DFT results

Formula; Space group; Case; Functional; Result; lab value
HfTi₂Mn₈Zn; #8; (201) face; DFT-r2SCAN; E_surf 1.98 J m-2; -
YIn; #63; -; DFT-r2SCAN; ⟨μ_spin(Y)⟩ including induced moments 0.20 Bohr magnetons; -
NdCl3·6H2O; P2/c; -; r2SCAN+rVV10; E_form -1.41 eV per atom; formation enthalpy -1.365 eV/atom (298.15 K)
Ba₂La₂O₂Se₃; #12; -; SevenNet-0 (machine-learned potential); B0 34 GPa; -
Sc₃Hf₂N₄; #12; -; DFT-r2SCAN; "DOS at the Fermi level (SOC included) 0.31 per eV per atom; E_coh (SOC) 6.67 eV per atom"; -
CaSn₅; #191; -; DFT-r2SCAN; DOS at the Fermi level (SOC included) 0.44 per eV per atom; -
Sr3Ir2Ga4; C2/m; -; DFT-r2SCAN; "unscreened Drude ħω_p 2.71 eV; minimum Drude plasma frequency over polarization directions 1.66 eV; position of the lowest plasmon resonance 11.90 eV; plasmonic figure of merit −ε′/ε″ at 633 nm 0.00; fraction of incident sunlight absorbed by an opaque specimen 47 %; daylight transmittance of a 10 nm film 30 %"; -
AgMnZrS₄; #74; -; r2SCAN shifted to the HSE06 gap; "computed absorption onset energy minus bandgap 0.32 eV; lowest photon energy with direct absorption coefficient α_dir ≥ 10 μm⁻¹ 1.05 eV; direct contribution to the absorption coefficient at 589 nm 16 per μm; ideal solar cell efficiency η (thickness L = 0.5 μm, direct absorption) 16.1 %"; -